First-principles data

Formula; Symmetry; Case; Functional; Remark; Result; experiment
LaTiSe3; Cmcm; -; DFT (r2SCAN); -; "highest magnetic moment on any atom 0.73 Bohr magnetons; μ_0M_s 0.00 T; energy of the lowest non-ferromagnetic order relative to the ferromagnetic state -10 meV per magnetic atom"; -
cubic Ga12PdY4; Im-3m, no. 229; -; DFT (r2SCAN); -; ΔEf -0.64 eV atom⁻¹; -
PrRh3Ge7; P-421m; -; DFT (r2SCAN); -; ΔEf -0.45 eV atom⁻¹; -
tetragonal AuIrTh; I4/mmm, no. 139; -; DFT (PBEsol); -; electrical resistivity at 300 K 8.2 uOhm cm; -
trigonal Li7Si2; P-3m1, no. 164; -; hybrid DFT (HSE06); -; D_calc 1.33 g/cc; Li7Si2 (Pbam): density = 1.292 g/cm³
CsAlI4; Pnma; -; HSEsol; -; "theoretical min. direct gap 4.25 eV; D_calc 3.92 g/cc; E_compound − E_competing phases 16 meV atom⁻¹"; -
tetragonal KLiSe; P4/nmm, no. 129; (110) in-plane biaxial strain of -0.75%; PET-MAD-S 1.6 (machine-learned potential); -; "Tr(κL)/3 at 300 K 3.828 W/(m K); κL perpendicular to c at 300 K 4.586 W/(m K); c-axis component of the lattice thermal conductivity tensor at 300 K 2.313 W/(m K); average κL at 300 K (isotopically pure) 3.994 W/(m K)"; -
trigonal F2O6P2Ti; P-3m1, no. 164; -; vdW-DF3-opt2; -; "D_calc 2.86 g/cc; E_compound − E_competing phases -24 meV atom⁻¹"; -
trigonal AlB2N2P; P3m1, no. 156; (0001) in-plane biaxial strain of -2%; DFT (PBEsol); -; average volume per atom 9.2 Å3/atom; -
orthorhombic Na2S2Zn; Ibam, no. 72; -; DFT (r2SCAN); -; magnetic moment 0.00 μB/atom; -
tetragonal F6KMgSc; P4mm, no. 99; -; DFT (r2SCAN); -; "D_calc 2.81 g/cc; E_coh per atom 5.16 eV atom⁻¹"; -
BaSiSe3; Cmc21; -; r2SCAN+rVV10; -; magnetic moment 0.00 μB/atom; -
monoclinic Co2Ge3PdPtSi; Pm, no. 6; -; DFT (PBE); -; "Si–neighbour distance averaged over the 6 closest atoms 2.469 Å; Ge–neighbour distance averaged over the 6 closest atoms 2.490 Å"; -
tetragonal As2MgO4; P42/mbc, no. 135; -; hybrid DFT (HSE06); -; magnetic moment 0.00 μB/atom; -
tetragonal AsMg3Rh4; P4/mmm, no. 123; -; DFT (r2SCAN); -; magnetic moment 0.00 μB/atom; -
orthorhombic CrNaO4Tl2; Imm2, no. 44; -; r2SCAN+U; -; magnetic moment 0.12 μB/atom; -
orthorhombic CaN2Ti; Pmmn, no. 59; -; r2SCAN, averaged at 300 K; -; mean hole effective mass mh* 0.65 m₀; -
monoclinic ordered AuBr0.5Cl0.5; C2/m, no. 12; -; hybrid DFT (HSE06); -; theoretical min. direct gap 2.74 eV; -
triclinic Cl2Hf2O11Te4; P-1, no. 2; -; r2SCAN+rVV10; -; static relative permittivity 15.7; -
VO2(M1); P21/c; -; r2SCAN+U; -; "D_calc 4.64 g/cc; E_compound − E_competing phases -9 meV atom⁻¹"; density = 4.65 g/cm³ (monoclinic, X-ray density)
Ta2Ag; P-3m1; on the lattice of Mo2Ag; DFT (r2SCAN); -; "basal-plane ρλ 10.16 10⁻¹⁶ Ω m²; product of resistivity and electron mean free path along the c direction 4.661 10⁻¹⁶ Ω m²"; -
cubic InW3; Fm-3m, no. 225; -; PET-MAD-S 1.6 (machine-learned potential); -; ΔEf 0.59 eV atom⁻¹; -
zinc-blende GaP; F-43m; -; HSE06@PBE; -; theoretical VBM–CBM gap 2.25 eV; band gap = 2.25 eV (zincblende, indirect)
Na5Fe3O8; C2/m; -; r2SCAN+U; the magnetic order is undecided; highest magnetic moment on any atom 3.97 Bohr magnetons; -
tetragonal AgAlGeSe4; I-4, no. 82; -; hybrid DFT (HSE06); -; theoretical min. direct gap 1.52 eV; -
LiSr2Fe2N3; C2/c; -; r2SCANh; -; "r²SCANh bandgap Eg 1.37 eV; difference between the direct and fundamental band gaps (r2SCANh) 0.18 eV"; -
HfTa3Al2C2; P3m1; -; DFT (PBE); -; density of states N(E) averaged over approximately EF ± 0.2 eV 0.321 states/eV per atom; -
orthorhombic Ba2S3Zn; Pnma, no. 62; -; r2SCAN+rVV10; -; ΔEf -1.98 eV atom⁻¹; -
electron-doped Br/Ge3/CN (19×10¹² cm⁻²) at a strain of −1.5%; -; -; Quantum ESPRESSO (PBE, charged gate); -; "Stark shift of Eg 3 meV; capacitance-equivalent oxide thickness 1.35 nm"; -
tetragonal Br5CeI2Pr2; I4/mmm, no. 139; -; r2SCAN+U; 4f moments left out; "highest magnetic moment on any atom 1.44 Bohr magnetons; μ_0M_s 0.00 T; abs(P(EF)) 0.0 %; energy of the lowest non-ferromagnetic order relative to the ferromagnetic state -5.7 meV per magnetic atom"; -
tetragonal AgBaFS; P4/nmm, no. 129; -; hybrid DFT (HSE06); -; average volume per atom 21.2 Å3/atom; -
rhombohedral ZnGeN2 (zinc germanium nitride); R-3m, no. 166; -; DFT-LDA; -; "C13 104.4 GPa; C33 448.4 GPa; C44 62.81 GPa; isotropic Poisson ratio (VRH) 0.293; polycrystalline longitudinal sound velocity 7.138 km s⁻¹; vt (polycrystal) 3.863 km s⁻¹"; -